compound; space group; system; method; remark; result
CuInI2Br2; P1, no. 1; -; r²SCAN+rVV10; -; mean electron effective mass 0.43 m_e
KAs4O6Br; P6/mmm, no. 191; inner-shell 3d electrons of As atoms, reference: arsenic, in space group 166; DFT-r2SCAN; -; "binding energy from the valence band top 42.71 eV; binding energy shift 1.01 eV; initial state part of the shift -0.73 eV; screening part of the shift 1.74 eV"
monoclinic hafnium(IV) oxide; -; complex formed by a Sn substitutional on Hf and a Li interstitial (Sn_Hf–Li_i); PBE0; -; transition level above valence band (+1/-1) 4.68 eV
KCaAsS4; P21/m; -; r²SCAN+rVV10 shifted to the HSE06 gap; -; "refractive index at 589 nm (at 31° from c) 2.16; refractive index at 589 nm (along b) 2.22; refractive index at 589 nm (at 13° from a) 2.24"
RbAuTe2; P4/mbm, no. 127; -; r²SCAN+rVV10; -; "nearest neighbours (Au–Te) 2.67 Å; nearest neighbours (Rb–Te) 3.75 Å"
HfMnIrAl; I-4m2, no. 119; -; DFT-r2SCAN; -; "Neel temperature 487 K; mean field temperature 663 K; Curie Weiss temperature -790 K; magnon bandwidth 113 meV; fastest magnon speed 48 km/s"
IrGaGe2; Cmcm, no. 63; -; DFT-r2SCAN; -; "reflectance (450 nm) 53 %; reflectance (550 nm) 50 %; reflectance (633 nm) 51 %; reflectance (650 nm) 51 %"
Sr2TaMoO6; I4/m, no. 87; -; r²SCAN+U; -; mean electron effective mass 0.70 m_e
Sn3SbO4F3; R3, no. 146; -; DFT-PBEsol; -; "elastic constant C13 7.38 GPa; elastic constant C33 94.15 GPa; elastic constant C44 5.43 GPa; Poisson's ratio (Hill average) 0.321; longitudinal speed of sound in a polycrystal 2.240 km/s; transverse speed of sound in a polycrystal 1.151 km/s"
La2IrO5; I4/m, no. 87; -; DFT-r2SCAN; "has imaginary modes; may be too low, without LO-TO splitting"; highest phonon frequency 747 cm-1
ordered Sr0.5Ca0.5Sc2O4; F-43m, no. 216; +2.25% (110) biaxial strain; DFT-r2SCAN; -; "energy relative to the unstrained cell 9.924 meV/atom; mean in-plane stress, positive in tension 5.149 GPa"
MgAs2Se4; C2/m; (001) surface; DFT-r2SCAN; -; surface energy 0.06 J/m2
Ba2CuO2Se; P4/mmm, no. 123; -; DFT-HSE06; -; sizes of the largest moments within atomic spheres (Cu) 0.66 μB
Zr5CuIn3; P-62m, no. 189; -; DFT-r2SCAN; -; "field gradient Vzz (Cu) -0.76 ×10²¹ V/m²; field gradient's asymmetry (Cu) 0.00; quadrupole coupling size (Cu) 4.03 MHz; highest NQR line (Cu) 2.01 MHz"
La2RhAuGa; P2_1/m, no. 11; -; DFT-r2SCAN; -; resistivity times mean free path along worst axis 26.8 ×10⁻¹⁶ Ω m²
dicalcium stannate (Ca2SnO4); Pbam, no. 55; -; DFT-r2SCAN; -; "band edge's slope at 300 K (conduction edge at a fixed lattice) -0.23 meV/K; band edge's zero point shift (conduction edge at a fixed lattice) -153 meV; band edge's shift at 300 K (conduction edge at a fixed lattice) -187 meV"